Mg2Ni3Ge [R-3m]
functional: r2SCAN meta-GGA
Ni 3d contribution to N(EF) in states per eV per Ni atom: 0.47
Ge 4s contribution to N(EF) in states per eV per Ge atom: 0.015
Ge 4p contribution to N(EF) in states per eV per Ge atom: 0.34